Calculated properties

KSbTe2 (R3m) was studied in HSE06, where its unit cell volume (hexagonal axes) equals 428.8 Å³, its number of formula units Z equals 3 and its volume per atom equals 35.73 Å³.
Within MS-PBEl, copper aluminate (P-42m) is found to have a unit cell volume (7 atoms) of 83.65 Å³ and a volume per atom of 11.95 Å³.
InSc2CSn (P4/mmm) was studied in r2SCAN-L, where its conventional cell volume equals 95.37 Å³ and its number of atoms in the cell equals 5.
WGa4 (Immm) was studied in PBEsol, where its unit cell volume equals 170.6 Å³ and its number of formula units Z equals 2.